Computed values

the InAs(110)/WSe<sub>2</sub>(0001) heterojunction, coincidence cell 2 was studied in r2SCAN+rVV10 with HSE06 band edges, where its valence band offset ΔE<sub>v</sub> (positive if lower in the substrate) equals 0.0581 eV and its conduction band offset ΔE<sub>c</sub> (positive if lower in the substrate) equals -1.07 eV. RuAgBi<sub>2</sub>O<sub>6</sub> in R3 was studied in PBEsol+DMFT, where its largest screened d-shell local moment in the paramagnetic phase equals 2.278 Bohr magnetons and its largest equal-time local magnetic moment of any d shell equals 2.606 Bohr magnetons.